Computed values

r²SCAN run on MgZr4Pd (space group P4/mmm) finished: plasma energy ħω_p = 3.21 eV, root-mean-square Fermi velocity = 3.29 ×10⁵ m/s, resistivity–mean free path product (ρλ) = 17.0 ×10⁻¹⁶ Ω m², lowest free-carrier plasma energy = 2.59 eV, maximum plasma frequency = 3.48 eV, ρλ product along the best axis = 14.1 ×10⁻¹⁶ Ω m²
r²SCAN run on WFe2Ni9 (space group P4/mmm) finished: N(E_F) with SOC = 0.52 per eV per atom, cohesive energy with SOC = 4.89 eV per atom